First-principles data

Calculations on Ga₄AlP₂As₃ in R3m, #160 with r2SCAN meta-GGA yield a volume of the unit cell (hexagonal axes, 30 atoms) of 653.0 Å³ and a volume per atom of 21.77 Å³. With HSE06 hybrid DFT, we obtain for Ge₂ZrTiO₆ in Pm, #6 a volume of the unit cell of 133.1 Å³ and a number of formula units Z of 1. With DFT-LDA, we obtain for NaTl-type LiCd a volume of the unit cell (Z = 8) of 270.7 Å³. With DFT (PBEsol), we obtain for Ba₂Cu₂Cd₂S₅ in C2/m, #12 a volume of the unit cell (22 atoms) of 486.2 Å³. Calculations on SrCuGe₃ in I4mm, #107 with r2SCAN meta-GGA yield a volume of the unit cell of 199.5 Å³ and a number of formula units Z of 2. With DFT (PBEsol), we obtain for In2Ga2Al2AsN5 in C2 a volume of the unit cell (48 atoms) of 665.0 Å³. Calculations on HfZr2GeO8 in Cmmm with MACE-MPA-0 (machine-learned potential) yield a volume of the unit cell (24 atoms) of 294.4 Å³. Calculations on Y₃ScAl₄O₁₂ in Pm, #6 with HSE06 hybrid DFT yield a volume of the unit cell of 198.7 Å³ and a number of atoms in the cell of 20. With r2SCAN meta-GGA, we obtain for Cu₄Sn₂Te₅S in Cm, #8 a volume of the unit cell of 633.1 Å³ and a number of atoms in the cell of 24. With HSE06 hybrid DFT, we obtain for LiTl₂CuSe₄ in I4̄, #82 a volume of the unit cell of 422.9 Å³ and a number of formula units Z of 2. With r2SCAN meta-GGA, we obtain for YHf₂N₃ in P3̄m1, #164 a volume of the unit cell of 149.4 Å³ and a number of atoms in the cell of 12. With N12, we obtain for CsKPdH2 in R3m a volume of the unit cell (hexagonal axes) of 440.4 Å³ and a number of atoms in the cell of 15. Calculations on HfScCo₄Si₄ in Cmmm, #65 with DFT-LDA yield a volume of the unit cell of 254.7 Å³ and a number of atoms in the cell of 20. With r2SCAN meta-GGA, we obtain for sodium yttrium oxide in I4₁/amd, #141 a volume of the unit cell (Z = 4) of 215.8 Å³. Calculations on CuGe₂SSe₂ in P3m1, #156 with DFT (PBEsol) yield a volume of the unit cell (Z = 2) of 220.5 Å³ and a volume per atom of 18.37 Å³. Calculations on KAg₂Sb₂ in C2/m, #12 with r²SCAN+rVV10 yield a volume of the unit cell (Z = 2) of 263.3 Å³ and a volume per atom of 26.33 Å³.